Calculated properties

crystal, symmetry, expt., theory, bulk modulus [GPa]
YBiO2Se, Cmcm, -, r2SCAN, 86
GaAgZr, "P-62m, No. 189", -, r2SCAN, 124
InKS, "Cmcm, No. 63", -, PET-MAD-S 1.6 (machine-learned potential), 24
Sc2Rh4InGa, P4/mmm, -, r2SCAN, 173
Ti₃Ba₄O₁₀, "Fmm2, No. 42", -, r2SCAN+rVV10, 115
Al₇Au₃Tm, "R-3c, No. 167", -, r2SCAN, 115
NbBiCa₂O₆, "P2₁/c, No. 14", -, r2SCAN, 139
Y₄CO₂N, "I4/mmm, No. 139", -, r2SCAN, 157
TeO3, Pnna, -, r2SCAN, 87
Ba₃SSe₂, "Immm, No. 71", -, PBEsol, 42
ZnMg₂S₃, "Cc, No. 9", -, r2SCAN+rVV10, 67
GaMnNi₂, "I4/mmm, No. 139", "GaMnNi2 (L2_1, Fm-3m): bulk modulus = 146 GPa", r2SCAN, 166
Hf5Si3, P63/mcm, -, r2SCAN, 147
Bi12TiO20, I23, -, PBEsol, 60
TlAlAu₂Ti₂, "P-4m2, No. 115", -, HSEsol+SOC, 137
ScSbSeTe₂, "R3m, No. 160", -, r2SCAN+D3(BJ), 36